formula  symmetry  theory  calculated Kane parameter E$_{p}$ for the transition across the lowest direct bandgap [eV]  calculated offset of the absorption edge above E$_{g}$ [eV]  optical anisotropy Δn (589 nm)  real part of the complex refractive index at 589 nm
CaLaTiWO$_{6}$  Pc  r²SCAN+U  0.00  0.32  1.484  2.92